| Crystal | Symmetry | System | Theory | Remark | Result |
|---|---|---|---|---|---|
| L12 Zr3Al | - | - | DFT-r2SCAN | - | formation energy -0.3 eV per atom |
| rhombohedral Cu3PtO6 | R3, no. 146 | evaluated at temperature T = 300 K | DFT-r2SCAN | - | lattice thermal conductivity 9.7 W/(m K); isotopically pure lattice thermal conductivity 9.7 W/(m K); lattice thermal conductivity in 100 nm grains 6.1 W/(m K); lattice thermal diffusivity 3.0 mm²/s; isochoric heat capacity 3.22 MJ/(m³ K); heat capacity weighted anharmonic linewidth percent of frequency 1.7 |
| tetragonal ZnInAlSe4 | I-4, no. 82 | - | DFT-r2SCAN | - | net magnetic moment 0.0 μB per atom |
| AuScSnSeS2 | Cmcm | - | DFT-HSE06 | - | theoretical band gap 0.8 eV |
| Sr3Al4O9 | P-1 | - | r2SCAN shifted to the HSE06 gap | - | onset of direct absorption at 1 per μm 5.99 eV; theoretical onset above band gap 0.44 eV; onset of direct absorption at 10 per μm 6.93 eV; direct absorption at 589 nm 0.00 per μm; efficiency of an ideal solar cell 0.5 μm thick by direct absorption 0.0 % |
| MoRhAg | Imm2 | - | r2SCAN-L | - | formation energy 0.2 eV per atom |
| Ir1−xPtx (x = 0.508) | Fm-3m, no. 225 | random-alloy phase | DFT-r2SCAN | - | formation energy 0.1 eV per atom |
| cubic YScRuPt | F-43m, no. 216 | - | DFT-r2SCAN | - | interband ε2 (3 eV) 10; interband ε2 (5 eV) 8.6 |
| orthorhombic Nb11Os | Immm, no. 71 | at p = 3 GPa | DFT-PBEsol | - | lowest optical phonon at the zone centre (negative if imaginary) 117.2 cm⁻¹ |
| tetragonal La2Pd2In | P4/mbm, no. 127 | Ag(Pd) center, 1 out of 12 | DFT (LDA) | doubtful: it includes the strain energy of another functional's geometry | substitution energy 1.1 eV |
| tetragonal CrPt2Cd | P4/mmm, no. 123 | in the unit cell of CrPt2Ag | DFT-r2SCAN | - | density of states within about 0.4 eV of the Fermi level 0.645 states/eV per atom; shear modulus (Hill average) 77.97 GPa; Young's modulus (Hill average) 206.9 GPa; largest spin moment on one atom 2.889 μB; Poisson's ratio (Hill average) 0.327; longitudinal speed of sound in a polycrystal 4.476 km/s |
| monoclinic magnesium tetraphosphide (MgP4) | P21/c, no. 14 | Se(P) center, on the 4e position, fractional coordinates 0.25, 0.21, 0.75 | r2SCAN with HSE06 band edges | - | unpaired electrons (charge +1) 0.00; unpaired electrons (charge 0) 1 |
| monoclinic SrCuCrS3 | P21/m, no. 11 | - | DFT-r2SCAN | - | shear modulus 38.1 GPa; Young's modulus 96.0 GPa; Poisson ratio 0.26; density 4.33 g/cm³; hydrostatic bulk modulus 64.4 GPa; universal anisotropy index 1.2 |
| orthorhombic La2MgZn2 | Cmmm, no. 65 | - | DFT-r2SCAN | - | states at the Fermi level 0.98 per eV per atom |
| orthorhombic MnNi3Zn4 | Immm, no. 71 | - | DFT-r2SCAN | - | plasma frequency 4.74 eV; rms Fermi velocity 5.89 ×10⁵ m/s; resistivity times mean free path 14.0 ×10⁻¹⁶ Ω m²; lowest plasma frequency 3.60 eV; highest plasma frequency 5.57 eV; resistivity times mean free path along best axis 10.1 ×10⁻¹⁶ Ω m² |
| orthorhombic ScNiP(001) surface | Pnma, no. 62 | Ni termination above P | DFT-r2SCAN | - | outer atoms move out from slab middle (Ni) -0.32 Å |
| I4/mmm BaO2(001) on P63mc GaN(10-10), fit 2 | - | - | r2SCAN+rVV10 with HSE06 band edges | - | valence offset (film less substrate) -0.332 eV; conduction offset (film less substrate) 0.326 eV |
| Li3LaBi2S6 | C2/m | - | DFT-r2SCAN | - | electron density of states mass 1.5 m_e; effective density of conduction states at 300 K 4.4e+19 per cm³; distance to the next conduction band 0.40 eV; hole mass 0.60 m_e; hole density of states mass 0.77 m_e; effective density of valence states at 300 K 1.7e+19 per cm³ |
| monoclinic Pt3Si | - | - | DFT-r2SCAN | - | volume 15 Å³ per atom |
| orthorhombic Mg3Ti2O7 | Cmc21, no. 36 | - | DFT-r2SCAN | - | switching barrier upper bound 73.2 meV/atom; polar well depth upper bound 53.6 meV/atom; ideal switching field upper bound 48.1 MV/cm; non-polar reference's energy above the crystal 73.2 meV/atom |
| orthorhombic ordered Ba0.5Sr0.5In | Pmm2, no. 25 | - | DFT-r2SCAN | - | mean interband ε2 from 800 to 2500 nm 25 |
| Y4CO2N | I4/mmm | - | DFT-r2SCAN | - | shear modulus 116 GPa; Young's modulus 280 GPa; Poisson ratio 0.20; density 5.85 g/cm³; hydrostatic bulk modulus 157 GPa; universal anisotropy index 0.04 |
| tetragonal perovskite strontium hafnate | - | ε_[110] = +1.5%, uniaxial | HSE06+BSE | - | binding energy of the lowest direct exciton 0.536 eV; refractive index at 589 nm with excitons 2.132 |
| monoclinic MnFePd3Ni3 | C2/m, no. 12 | - | TASK | - | density of states within about 0.2 eV of the Fermi level 0.559 states/eV per atom; spin polarisation near the Fermi level -56.85 %; largest spin moment on one atom 4.084 μB |
| Ta5B6 | Cmmm | - | BLYP | - | theoretical band gap 0.0 eV |
| cubic MnRuPdGa | F-43m, no. 216 | - | DFT-r2SCAN | - | colour CIELAB (L*) 76; colour CIELAB (a*) -4; colour CIELAB (b*) 0.00; colour CIELAB (C*) 4 |
| tetragonal Sr2Cu4SbAs3 | P-4m2, no. 115 | - | DFT-r2SCAN | - | plasma frequency 4.51 eV; rms Fermi velocity 7.26 ×10⁵ m/s; resistivity times mean free path 19.0 ×10⁻¹⁶ Ω m²; lowest plasma frequency 1.88 eV; highest plasma frequency 5.37 eV; resistivity times mean free path along best axis 13.8 ×10⁻¹⁶ Ω m² |
| RbPrSe2 | R-3m | at 0.5 GPa | mBEEF | - | net magnetic moment 0.5 μB per atom |
| Ba3Cd2As4 | C2/m | - | r2SCAN+rVV10 | - | bulk modulus 46 GPa |
| monoclinic Rh2PtGe4 | C2/m, no. 12 | - | DFT-r2SCAN | - | electrons per atom (filled shells, Ge 4p) 2.5; band centre from the Fermi level (filled shells, Ge 4p) -3.65 eV |
| cubic V3Ru | Pm-3n, no. 223 | - | DFT-PBEsol | - | volume 13 Å³ per atom |
| tetragonal ZnGa2SiAs4 | I-42m, no. 121 | V(Si) center | r2SCAN with HSE06 band edges | - | zero phonon line (electron capture at charge -1) 1.01 eV; relaxation energy (electron capture at charge -1) 1.24 eV |